Simulation summary

tetragonal Ge2SnTiO6 [No. 123]; PBEsol; cell volume V (Z = 1): 121.2 Å³; volume per atom: 12.12 Å³